DFT results

compound, space group, theory, remark, result
Ca2LaNbO6, R3, MACE-MPA-0 (machine-learned potential), -, "unit cell volume (hexagonal axes, 30 atoms) 445.3 Å³; volume per atom 14.84 Å³"
L12 FePt3, Pm-3m, GGA-PBEsol, not the ground state, unit cell volume (Z = 1) 57.29 Å³; volume per atom 14.32 Å³
YNi2Si2, I4/mmm, LDA, -, unit cell volume (10 atoms) 142.0 Å³
Na2Ni2PdSe4, C2/m, HSE, -, unit-cell volume 394.0 Å³; number of atoms in the cell 18; volume per atom 21.89 Å³
Li2AgAl, F-43m, GGA-PBEsol, -, volume of the unit cell (Z = 4) 243.4 Å³
ZrSiO4, P2, MACE-MPA-0+D3(BJ) (machine-learned potential), -, cell volume 276.4 Å³; number of atoms in the cell 18
PrTbYb2S6, P21/m, r2SCAN+rVV10, -, cell volume (Z = 2) 462.6 Å³
V2GeSn, P3m1, GGA-PBEsol, -, unit-cell volume 74.97 Å³; number of formula units Z 1
Cu4Si, I4/m, PET-MAD-S 1.6 (machine-learned potential), -, unit cell volume 115.7 Å³; number of formula units Z 2; volume per atom 11.57 Å³
TlCdSbCl6, P312, MACE-MPA-0 (machine-learned potential), -, unit cell volume (Z = 1) 305.2 Å³; volume per atom 33.91 Å³
ScAlSn, I4/mmm, PET-OMat-S (machine-learned potential), -, unit-cell volume 256.1 Å³; number of atoms in the cell 12
Cu8SnGe, P422, PBEsol+SOC, -, volume of the conventional unit cell 138.4 Å³; number of formula units Z 1
KBaMo6S6, P-6, PET-OMAD-S (machine-learned potential), -, unit cell volume (14 atoms) 283.8 Å³
Pd4Pt4Bi, I4/mmm, r²SCAN, -, volume of the unit cell (Z = 2) 288.0 Å³
Au4Cu3, I4/mmm, EAM (force field), doubtful: it relaxed to a cell whose proportions differ from the given one's by over 8%, unit cell volume (Z = 2) 208.3 Å³
InGa5TeSeS4, Cm, r2SCAN+D3(BJ), -, volume of the conventional unit cell 587.9 Å³; number of atoms in the cell 24
FeAlSi, P4/nmm, r²SCAN, -, conventional cell volume 78.48 Å³; number of formula units Z 2; volume per atom 13.08 Å³
Ca2CdSb2, Pnma, SevenNet-0 (machine-learned potential), -, cell volume 599.0 Å³; number of formula units Z 4; volume per atom 29.95 Å³
double perovskite Cs2AgSbCl6, Fm-3m, PET-OMAD-S (machine-learned potential), -, unit cell volume 1182 Å³; number of atoms in the cell 40
YCu3O2(SeO3)2Cl, Pmmn, r2SCAN+U, -, unit cell volume 417.3 Å³; number of atoms in the cell 30
K2MgHfSe4, P2/m, r2SCAN+rVV10, -, cell volume 204.8 Å³; number of formula units Z 1
Cd2P3I, C2/c, r²SCAN, -, cell volume V 581.8 Å³; number of formula units Z 4
Zr2IrCu, Pmc21, r²SCAN, -, cell volume V 145.1 Å³; number of atoms in the cell 8
L21 Ni2VSn, -, GGA-PBEsol, -, volume of the unit cell 212.0 Å³; number of atoms in the cell 16